First-principles data

La2Pt4GeAs3 in P-4m2 by DFT (r2SCAN) → states at the Fermi level per eV per atom of its element (As 4p) 0.29
SnSeO5 in C2/c by LAK → onset of strong absorption (10 per μm) 4.364 eV, reflectance at 589 nm 9.181 %, refractive index at 589 nm 1.869, extinction coefficient at 589 nm 0.000, refractive index at 193 nm 2.032, extinction coefficient at 193 nm 0.433
Li2Ag2MgCl6 in C2/m by DFT (r2SCAN) → mean Bader basin volume (Li) 3.7 Å³, mean Bader basin volume (Ag) 19.4 Å³, mean Bader basin volume (Mg) 5.5 Å³, mean Bader basin volume (Cl) 28.8 Å³
Cs2UOBr5 in I4mm by r2SCAN+U shifted to the HSE06 gap → refractive index at long wavelengths 1.74, electronic permittivity 3.02, refractive index at 589 nm 1.77, birefringence at long wavelengths 0.011, birefringence at 589 nm 0.008, Abbe number 29
Ag(001) on WO3(−101) (monoclinic tungsten trioxide structure) by r2SCAN+rVV10 → spacing 1.78 Å
IrCu5Al6 in Immm by DFT (r2SCAN) → resistivity times mean free path along worst axis 19.0 ×10⁻¹⁶ Ω m²
Ti5SbP2 in I4/mcm by DFT (r2SCAN) (remark: metallic, and in good metals electrons carry most of the heat) → bulk over shear modulus 1.47, longitudinal sound speed 7.04 km/s, transverse sound speed 4.21 km/s, mean sound speed 4.66 km/s, Debye temperature 553 K, minimum lattice thermal conductivity 1.4 W/(m K)
Hf-Si-Zr-O-N glass (cation ratio Hf:Si:Zr = 72:19:9, N/(N+O) = 0.5) by r2SCAN+rVV10 (remark: a learned potential made the glass) → harmonic heat capacity (100 K) 0.117 J/(g K), harmonic heat capacity (150 K) 0.172 J/(g K), harmonic heat capacity (200 K) 0.218 J/(g K), harmonic heat capacity (250 K) 0.253 J/(g K), harmonic heat capacity (300 K) 0.281 J/(g K), harmonic heat capacity (400 K) 0.317 J/(g K)
(001)-oriented Co2IrO6 surface in P42/mnm, CoO2-terminated, with IrO2 beneath by r2SCAN+U → mean surface energy 1.75 J/m², mean tensile surface stress averaged over directions -1.6 N/m
BaMgO2 in Cmcm, Cl substituting for O, 4c site (0, 0.69, 0.25) by r2SCAN with HSE06 band edges (remark: further charges may be stable) → transition level above valence band (+1/0) 4.66 eV, transition level below conduction band (+1/0) 0.03 eV
Hf4Zr2C3O2 in C2 by HSE12s → volume 13.3 Å³/atom
VNi2Pt in I4/mmm by DFT (r2SCAN) → field gradient Vzz (V) 1.44 ×10²¹ V/m², field gradient's asymmetry (V) 0.03, quadrupole coupling size (V) 1.81 MHz, highest NQR line (V) 0.389 MHz, field gradient Vzz (Ni) -0.06 ×10²¹ V/m²
ScGa15S16 in P3m1 by HSE06+D3 → theoretical band gap with spin-orbit coupling 1.96 eV, density 3.93 g/cm³, energy above competing phases 73 meV/atom
LaNi4Rh in Cmmm by DFT (r2SCAN) → elastic constant (C44) 62.7 GPa, elastic constant (C55) 73.4 GPa, elastic constant (C66) 58.8 GPa
C15H18N4 in P-1 by r2SCAN+rVV10 → electrons per atom (filled shells, C 2p) 2.8, band centre from the valence band top (filled shells, C 2p) -5.77 eV, electrons per atom (filled shells, H 1s) 0.7, band centre from the valence band top (filled shells, H 1s) -6.15 eV, electrons per atom (filled shells, N 2p) 3.5, band centre from the valence band top (filled shells, N 2p) -4.53 eV
PdInBi in F-43m by DFT (r2SCAN) → nearest neighbours (Pd–Bi) 2.86 Å, nearest neighbours (Pd–In) 2.86 Å
cubic GaAs(110)/tetragonal AlInP2(100) [zincblende (110)] by r2SCAN+rVV10 → work of separation 1.96 J/m², shortest distance across 2.36 Å, interface dipole -0.0608 eV
W2SeS2Te in Cm, under uniaxial strain of -0.5% in the [001] direction by rVV10 → volume 21.3 Å³/atom
Tl4SnS3 in P4/ncc by r2SCAN+rVV10 → hydrostatic bulk modulus 25.3 GPa
NbIr3/3C-SiC(110) Schottky contact by r2SCAN with HSE06 band edges (remark: this method failed its lab check) → electron barrier 0.77 eV, hole barrier 1.46 eV
Cu4Au3In in Pmma by DFT (r2SCAN) → absorption of a small sphere in water (400 to 700 nm) 26 μm²/μm³, absorption of a small sphere in water (700 to 1350 nm) 2.0 μm²/μm³
ZrB12 in Fm-3m by DFT (r2SCAN) → states at the Fermi level per eV per atom of its element (Zr 4d) 0.36, states at the Fermi level per eV per atom of its element (B 2p) 0.068
MgZrRhPd in F-43m by DFT (r2SCAN) → unscreened plasma energy of free electrons 5.27 eV, lowest plasmon 12.89 eV, sunlight absorbed by an opaque piece 41 %, daylight through a 10 nm film 36 %, mean interband ε2 from 800 to 2500 nm 33
Rb2RaCd2O4 in C2/m by r2SCAN shifted to the HSE06 gap → theoretical onset above band gap 0.21 eV, onset of direct absorption at 10 per μm 3.78 eV, direct absorption at 589 nm 0.00 per μm, efficiency of an ideal solar cell 0.5 μm thick by direct absorption 8.2 %
MgAl2SiN4 in Pmn21 by r2SCAN+rVV10 → bulk modulus 201 GPa
Hf0.8Sr0.2O1.1N0.47/GaN by r2SCAN with hybrid band edges (remark: a learned potential made the glass) → hole barrier -0.136 eV
demicheleite-(Cl) (BiSCl) in Pnma by r2SCAN+rVV10 shifted to the HSE06 gap → refractive index at 589 nm (along a) 2.73, refractive index at 589 nm (along b) 3.00, refractive index at 589 nm (along c) 2.93
half-Heusler VRuSb in F-43m by r2SCAN+rVV10 → density 8.46 g/cm³, energy above competing phases 29 meV/atom, cohesive energy 5.11 eV/atom
LaFeIn2 in Cmcm by r2SCAN+SOC → orbital moments (spins along b, Fe) 0.076 μB, orbital moments (spins along c, La) 0.000 μB, orbital moments (spins along c, Fe) 0.065 μB
MgTi3Cu4 in R-3m by DFT-PBEsol → magnetic moment 0.22 μB/atom
BaSrMnZn2As2O2 in I4mm, (001) biaxial strain, ε_∥ = +1%, ε_⊥ = 0 by PBEsol+DMFT → largest lasting moment of a d shell in the paramagnet 4.674 μB, largest instantaneous moment of a d shell 4.706 μB
Cs2NaLaH6 in Fm-3m by hybrid DFT (HSE06) → theoretical least direct gap 3.42 eV, theoretical band gap with spin-orbit coupling 3.20 eV, density 3.30 g/cm³, energy above competing phases 130 meV/atom